DFT results

| Formula | Symmetry | Functional | Result |
|---|---|---|---|
| KBPO4F | Cc | r²SCAN | unit-cell volume (Z = 4) 374.1 Å³; volume per atom 11.69 Å³ |
| Y3Au2Al9 | Immm, no. 71 | r²SCAN | unit-cell volume (28 atoms) 534.5 Å³ |